We ran r²SCAN on Ga1 Ge1 Rh1 (space group F-43m) and found that its Bader volume averaged over Rh sites is 19.3 Å³, its Bader volume averaged over Ga sites is 14.2 Å³ and its Bader volume averaged over Ge sites is 17.0 Å³. We ran r²SCAN on a random alloy of LaY0.25Pd0.75O3 (space group Pnma) and found that its average magnitude of the local Pd spin moment (atomic spheres) is 0.20 μB. When a (001)-oriented B4 Ba1 Bi2 O10 surface (space group P2<sub>1</sub>/c) (O-terminated, with BO<sub>3</sub>, BiO, BaBi, O, B, 2 B, O, O, 2 O, 2 O, O, O, 2 B, B, O and BaBi<sub>2</sub>O beneath) is calculated with r²SCAN, the half the trace of the surface stress tensor (tensile positive) is 0.8 N/m. When hole-type charge carriers in Mg1 O2 Sr1 (space group Pnma) is calculated with r²SCAN + spin-orbit coupling, the absolute Seebeck coefficient S(T = 900 K) at doping level N = 1e+18 cm⁻³ is 829 μV/K, the absolute Seebeck coefficient S(T = 900 K) at doping level N = 1e+19 cm⁻³ is 630 μV/K, the absolute Seebeck coefficient S(T = 900 K) at doping level N = 1e+20 cm⁻³ is 432 μV/K and the absolute Seebeck coefficient S(T = 900 K) at doping level N = 1e+21 cm⁻³ is 235 μV/K. We ran r²SCAN + spin-orbit coupling on electron carriers in As1 O4 Rh1 (space group I4<sub>1</sub>md) (remark: The undoped crystal's own electrons and holes change the coefficient by 10 μV/K or more up to 10¹⁸ per cm³ at 300 K, up to 10¹⁹ at 600 K and up to 10²⁰ at 900 K, and the second set's often at heavier doping and lower temperature too. Those values hang on the gap, and on giving electrons and holes the same relaxation time. r2SCAN usually makes a gap too narrow. HSE06 gives these bands a gap of 1.50 eV) and found that its maximum power factor divided by relaxation time at 300 K is 4.1 ×10¹⁰ W/(m K² s), its maximum power factor divided by relaxation time at 600 K is 11 ×10¹⁰ W/(m K² s) and its maximum power factor divided by relaxation time at 900 K is 18 ×10¹⁰ W/(m K² s). We ran r²SCAN+rVV10 with HSE06 band edges on the hexagonal GaN(0001)A/trigonal SrMg<sub>2</sub>N<sub>2</sub>(0001) heterojunction, coincidence cell 2 and found that its valence band offset of GaN with respect to SrMg<sub>2</sub>N<sub>2</sub> is -0.178 eV and its conduction band offset of GaN with respect to SrMg<sub>2</sub>N<sub>2</sub> is 0.0760 eV. When Au3 Sb1 Sr4 (space group I4/mmm) is calculated with r²SCAN, the ΔH<sub>f</sub> is -0.89 eV per atom. When Cs1 O18 P6 V1 Zn1 (space group P1) is calculated with r²SCAN+U, the magnitude of C<sub>Q</sub>(Zn) is 3.85 MHz, the highest pure quadrupole resonance frequency of zinc is 1.10 MHz, the V-site V<sub>zz</sub> is 7.25 ×10²¹ V/m², the η<sub>Q</sub>(V) is 0.83, the magnitude of C<sub>Q</sub>(V) is 9.12 MHz and the highest pure quadrupole resonance frequency of vanadium is 1.81 MHz. When Ca2 F9 Hg1 Rb3 (space group P-3m1) is calculated with r²SCAN, the electron DOS effective mass is 1.0 m_0, the effective conduction band density of states (300 K) is 2.6e+19 cm^-3, the energy difference between the first and second conduction bands is 2.99 eV, the m<sub>h</sub> is 14 m_0, the hole DOS mass m<sub>dh</sub> is 25 m_0 and the valence-band effective DOS at 300 K is 3.1e+21 cm^-3. We ran r²SCAN on Ca1 Rh6 Sb4 (space group P-6m2) and found that its number of electrons in occupied 4d states per Rh atom is 8.5, its occupied Rh 4d band centre relative to E<sub>F</sub> is -2.63 eV, its number of electrons in occupied 5s states per Sb atom is 1.5, its occupied Sb 5s band centre relative to E<sub>F</sub> is -10.53 eV, its number of electrons in occupied 5p states per Sb atom is 3.3 and its occupied Sb 5p band centre relative to E<sub>F</sub> is -4.41 eV. When Nb10CoIr (space group C2/m) is calculated with LDA (VWN), the electronic density of states near the Fermi level (within about 0.4 eV) is 0.924 states/eV per atom. We ran r²SCAN on Ga1 Ge1 La1 Zn2 (space group Imm2) and found that its 400–700 nm absorption cross section per volume of a sphere in water in the small-particle limit is 12 μm²/μm³ and its 700–1350 nm absorption cross section per volume of a sphere in water in the small-particle limit is 4.4 μm²/μm³. When Ga2 S1 Te3 Zn1 (space group P1) (at 600 K) is calculated with r²SCAN+rVV10, the frequency ω at which the normalized cumulative κ<sub>L</sub> reaches 50% is 36 cm⁻¹ and the frequency ω at which the normalized cumulative κ<sub>L</sub> reaches 90% is 64 cm⁻¹. We ran PBEsol+DMFT on Ge3 Ni1 S4 (space group Pmmm) (on the lattice of SnGe3S4) and found that its largest persistent d-electron local moment in the paramagnet is 0.900 μB and its max. instantaneous d moment is 1.205 μB. When a (001)-oriented Ba2 O8 Si3 surface (space group P2<sub>1</sub>/c) (O-terminated, with Ba, 2 O, BaSi, O, 2 O, Si, 2 O, Si, Si, 2 O, Si, 2 O, O, BaSi and O beneath, from the bulk band edges) is calculated with r²SCAN, the surface IP is 5.65 eV. We ran r²SCAN on Cd1 Mg3 S1 Te3 (space group R3m) and found that its ΔH<sub>f</sub> is -1.03 eV per atom. When Al2 Cu2 Hf1 Ni2 Ti1 (space group P-4m2) is calculated with r²SCAN, the real part ε<sub>1</sub> of the complex permittivity for 633 nm light is 4.0 and the imaginary part of the dielectric function at 633 nm is 12. We ran r²SCAN on Ba2 Ga1 O3 (space group P2<sub>1</sub>) and found that its ΔH<sub>f</sub> is -2.51 eV per atom. We ran WC on Al2 As1 P1 (space group I-42d) and found that its volume per atom is 22.0 Å^3/atom. When As5 Ca2 Pd6 (space group I4/mmm) is calculated with r²SCAN, the magnetic moment per atom is 0.00 μB/atom. When Cs5 O2 Pt1 Se1 (space group P4/mmm) is calculated with r²SCAN+rVV10, the Bader volume averaged over Cs sites is 37.7 Å³, the Bader volume averaged over Pt sites is 37.3 Å³, the Bader volume averaged over O sites is 14.7 Å³ and the Bader volume averaged over Se sites is 53.0 Å³. When Ba3SiO (space group C2/m) is calculated with r²SCAN+rVV10, the E_above_hull is 116 meV per atom, the cohesive energy is 4.20 eV per atom and the density ρ is 4.21 g/cm^3. When ZrTi2As (space group Cmcm) is calculated with r²SCAN (remark: metallic, and in good metals electrons carry most of the heat), the Pugh's ratio B/G is 1.77, the longitudinal sound velocity v<sub>L</sub> is 6.28 km s⁻¹, the transverse speed of sound is 3.56 km s⁻¹, the mean acoustic wave velocity is 3.96 km s⁻¹, the Debye temperature (Θ<sub>D</sub>) is 452 K and the lower limit of lattice thermal conductivity is 1.1 W m-1 K-1. We ran r²SCAN+rVV10 on amorphous Sb22Ge7Te71 (remark: a learned potential made the glass) and found that its density ρ is 5.763 g/cm^3, its Young modulus is 20.706 GPa, its mean coordination number is 2.567, its mean nearest-neighbour bond distance is 2.846 Å and its ΔE<sub>form</sub> is 0.041 eV per atom. When Au1 Cl3 Cs1 K3 (space group Pm-3m) (+3% biaxial strain in the (111) plane) is calculated with PBEsol, the lowest zone-center optical phonon frequency (negative if imaginary) is 20.04 cm⁻¹, the relative permittivity ε<sub>r</sub> (electronic contribution, averaged over directions) is 2.710, the polarization-averaged long-wavelength refractive index is 1.646 and the Δn (n<sub>e</sub> − n<sub>o</sub>) is -0.005. When Ag1 Br3 Cs4 (space group Cmmm) is calculated with r²SCAN+rVV10 shifted to the HSE06 gap, the n<sub>a</sub>(589 nm) is 1.93, the n (E ∥ b, λ = 589 nm) is 1.92 and the refractive index at 589 nm for light polarized along c is 2.01. We ran r²SCAN shifted to the HSE06 gap on LaCeCu2O2Te2 (space group P4mm) and found that its n(0) is 2.64, its clamped-ion dielectric permittivity ε(∞) is 6.96, its RI at 589 nm is 2.85, its long-wavelength Δn is 0.046, its birefringence (λ = 589 nm) is 0.064 and its direct-transition absorption onset at α = 1 × 10⁴ cm⁻¹ is 2.17 eV. We ran r²SCAN on K1 O4 Pt2 Rb1 (space group Amm2) and found that its size of the spin moment per oxygen atom with spin-orbit interaction included is 0.17 μB. When a (130)-oriented Hf1 S3 surface (space group Cmcm) (S-terminated, with S (out of HfS), Hf (out of HfS), S and S beneath) is calculated with r²SCAN+rVV10, the half the trace of the surface stress tensor (tensile positive) is 0.3 N/m. When Ac2 S4 Sr1 (space group I-42d) is calculated with HSE06, the theoretical E<sub>g</sub> (direct) is 3.44 eV, the bandgap calculated with spin–orbit coupling (SOC) is 3.32 eV and the theoretical direct band gap with SOC is 3.32 eV. When Au1 Sn1 Te3 Y1 (space group P2<sub>1</sub>/m) is calculated with r²SCAN+rVV10 shifted to the HSE06 gap, the n(0) is 3.78, the clamped-ion dielectric permittivity ε(∞) is 14.3, the RI at 589 nm is 5.24, the long-wavelength Δn is 0.486, the birefringence (λ = 589 nm) is 1.091 and the direct-transition absorption onset at α = 1 × 10⁴ cm⁻¹ is 1.38 eV. When Ga5 In4 Sn1 (space group P4/nmm) is calculated with r²SCAN, the hyperbolic spectral bandwidth Δ(ħω) is 0.00 eV and the absorptive part ε<sub>2</sub> of the interband dielectric function averaged from 800 to 2500 nm is 92.